DFT (PBEsol) run on (10-10) Cu2IrMg3 surface (space group No. 164), 3.8 Å film finished: vacuum work function = 3.1 eV
DFT (r2SCAN) run on (013) W2VTi surface (space group No. 71) finished: vacuum work function = 3.8 eV